Crystal  Symmetry  Method  Remark  Result
KCd₂GaSe₄  I-4, no. 82  DFT-PBEsol  -  unit-cell volume (16 atoms) 472.2 Å³; volume per atom 29.51 Å³
LiNi₂Sn  Fm-3m, no. 225  MACE-MPA-0 (machine-learned potential)  -  unit-cell volume 215.4 Å³; number of formula units Z 4
SnSi2O6  C222  DFT-PBE  -  unit-cell volume (Z = 2) 299.9 Å³
Hf₃NbN  Pm-3m, no. 221  DFT-PBEsol  -  unit-cell volume (5 atoms) 85.36 Å³
Cu4Si2Te5S  Cm  PET-OMat-S (machine-learned potential)  -  unit-cell volume 598.2 Å³; number of formula units Z 2; volume per atom 24.92 Å³
Ba₂PuZrO₆  Fm-3m, no. 225  r2SCAN+U  -  unit-cell volume 640.8 Å³; number of formula units Z 4
La₂Mg₄NiIr  Amm2, no. 38  DFT (r2SCAN)  -  unit-cell volume 361.9 Å³; number of formula units Z 2
BePo (beryllium polonide)  F-43m, no. 216  HSE06+D3  -  unit-cell volume 188.9 Å³; number of formula units Z 4
Sc2PdLi  Immm  hybrid DFT (HSE06)  -  unit-cell volume 147.4 Å³; number of atoms in the cell 8
Pd₃Ag  Pmm2, no. 25  PET-OMAD-S (machine-learned potential)  -  unit-cell volume (Z = 1) 60.15 Å³; volume per atom 15.04 Å³
Ga3PAs2  Imm2  DFT-PBE  -  unit-cell volume (12 atoms) 276.5 Å³
Cu₇Si  Fm-3m, no. 225  vdW-DF3-opt1  -  unit-cell volume 366.2 Å³; number of atoms in the cell 32
Hf₄Cu₁₁Ni  Cm, no. 8  DFT (r2SCAN)  -  unit-cell volume 441.3 Å³; number of atoms in the cell 32
Mn₃VPN₅  P2₁, no. 4  DFT (r2SCAN)  -  unit-cell volume (20 atoms) 224.8 Å³
TaSiC₂  Pmm2, no. 25  DFT-PBEsol  -  unit-cell volume (Z = 1) 45.80 Å³
Mg₆IrPd₂  P-3m1, no. 164  AM05  -  unit-cell volume (9 atoms) 153.1 Å³
InSbSe₂  R-3m, no. 166  DFT (r2SCAN)  -  unit-cell volume (hexagonal axes) 326.9 Å³; number of atoms in the cell 12
Hf4GeSi  P4/mcc  DFT (r2SCAN)  -  unit-cell volume 226.4 Å³; number of atoms in the cell 12
CrTaN2  Cm  DFT-PBEsol  not the ground state  unit-cell volume 87.54 Å³; number of atoms in the cell 8
Cu₂GeTe₂S  Cmc2₁, no. 36  DFT (r2SCAN)  -  unit-cell volume (Z = 4) 570.2 Å³
MoSe4At  P-1  r2SCAN+rVV10  -  unit-cell volume (Z = 2) 337.9 Å³
2H-TaS2  P63/mmc  r2SCAN+D3(BJ)  -  unit-cell volume (6 atoms) 117.4 Å³
KCoTe2  R3m  mBEEF  -  unit-cell volume (hexagonal axes, Z = 3) 316.4 Å³
CaLaMnTaO₆  Pc, no. 7  DFT (r2SCAN)  -  unit-cell volume 255.6 Å³; number of formula units Z 2; volume per atom 12.78 Å³
FeRh₅  P-3m1, no. 164  DFT (r2SCAN)  -  unit-cell volume (Z = 1) 81.30 Å³
Ca₂SnGe₂  P4/mbm, no. 127  DFT (r2SCAN)  -  unit-cell volume 245.1 Å³; number of formula units Z 2
K5PS  P4/mmm  DFT-PBEsol  -  unit-cell volume (7 atoms) 217.1 Å³; volume per atom 31.01 Å³
V₂SIBr  P2/m, no. 10  r2SCAN+rVV10  -  unit-cell volume 229.5 Å³; number of atoms in the cell 10
Ba2LaTaO6  C2/m  DFT-PBEsol  -  unit-cell volume (Z = 2) 316.9 Å³; volume per atom 15.84 Å³
CuCrMo₂O₈  P-1, no. 2  r2SCAN+U  -  unit-cell volume (Z = 1) 184.1 Å³; volume per atom 15.34 Å³
Ba₃SrCa₄Si₄  Pm, no. 6  PET-OMat-S (machine-learned potential)  -  unit-cell volume (12 atoms) 389.6 Å³
anti-bixbyite beryllium nitride  -  r2SCAN+rVV10  -  unit-cell volume (80 atoms) 532.8 Å³